Calculated properties

compound  space group  theory  root mean square Fermi speed [×10⁶ m/s]  coupling weighted logarithmic mean phonon energy [meV]  coupling weighted root mean square phonon energy [meV]  lambda times mean square phonon energy [meV²]  phonon energy below which half of lambda lies [meV]  highest phonon energy [meV]
C14 Laves phase DyMg$_2$  P6$_3$/mmc  DFT (r2SCAN)  0.35  10  15  97  8.4  41
ZrTiTe4  P2/m  PBEsol + spin-orbit coupling  0.45  13  16  97  15  33
scandium trialuminide  P6$_3$/mmc  DFT (r2SCAN)  0.63  24  28  320  28  43
TiTa$_5$Ir$_2$  P-4m2  DFT (r2SCAN)  0.42  18  20  150  17  43
RuSn$_2$  I4/mcm  DFT (r2SCAN)  0.66  11  13  87  11  28